First-principles data

V$_{2}$W$_{5}$Cr in No. 55 was studied in DFT-r2SCAN, where its ρλ figure of merit along the worst transport axis equals 14.9 ×10⁻¹⁶ Ω m². Within r2SCAN+SOC, FrHCl2 in Immm is found to have a SOC-corrected r2SCAN band gap of 5.79 eV. Within r2SCAN+U, a random alloy of GdV0.5Cr0.5O3 in Pnma is found to have a formation energy of -3.2 eV/atom. Within r2SCAN+rVV10, RaCd$_{2}$P$_{2}$ in No. 164 is found to have a calculated direct band gap with SOC of 0.93 eV. Sr$_{2}$Ag$_{4}$Sn$_{3}$Bi in No. 115 was studied in DFT-r2SCAN, where its DOS at the Fermi level equals 0.40 per eV per atom. LaPdGa in P-62m was studied in DFT-r2SCAN, where its DOS at the Fermi level equals 0.71 per eV per atom. Within DFT-r2SCAN, a neutral P vacancy in FeNiP in P-62m (site 2d at 1/3 2/3 0.5, P-rich) is found to have a formation energy E$_{f}$ of 2.3 eV. Within r2SCAN+D4, NaCuC2 in P4/mmm (-2% biaxial strain in the (110) plane) is found to have a lowest Γ-point phonon frequency excluding acoustic modes (imaginary reported as negative) of 101.3 1/cm. Within r2SCAN with HSE06 band edges, calcium-site holmium (HoCa) in CaZr$_{2}$TeO$_{8}$ in No. 65 (defect formation energy minimized over growth conditions) is found to have a defect formation energy at the valence band maximum (q = +1) of -2.06 eV and a defect formation energy at the valence band maximum (q = -1) of 4.24 eV. Sc4Cu2AgAl in R-3m was studied in DFT-r2SCAN, where its minimum Sc–Cu interatomic distance equals 2.77 angstrom, its minimum Sc–Ag interatomic distance equals 2.87 angstrom and its minimum Sc–Al interatomic distance equals 2.88 angstrom. Within DFT-r2SCAN, CsPuRuO$_{6}$ in No. 2 is found to have a calculated smallest direct gap of 0.49 eV and a calculated E$_{g}$ (with SOC) of 0.09 eV. Within DFT-r2SCAN, lithium orthothioborate (Li$_{3}$BS$_{3}$) in No. 62 is found to have a lithium phonon band centre of 300 1/cm, a boron phonon band centre of 627 1/cm and a sulfur phonon band centre of 233 1/cm.